Simulation summary

InAs₀.₅Sb₀.₅/AlSb interface (substrate: InAs₀.₆₈₇₅Sb₀.₃₁₂₅(001)) by HSE06 + SOC (remark: a layer has next to no gap) => conduction-band edge of the second layer above that of the first layer 1.136 eV, valence-band edge of the first layer above that of the second layer 0.229 eV, calculated Eg(second layer) 1.437 eV